When La$_{6}$WO$_{12}$ (space group R$\bar{3}$, #148) is calculated with DD-r2SCANH with spin-orbit coupling, the energy by which the lowest direct gap exceeds the band gap with the DD-r2SCANH functional is 0.03 eV.
We ran DD-r2SCANH with spin-orbit coupling on Ag$_{2}$CdSiS$_{4}$ (space group Pc, #7) and found that its energy by which the lowest direct gap exceeds the band gap with the DD-r2SCANH functional is 0.06 eV.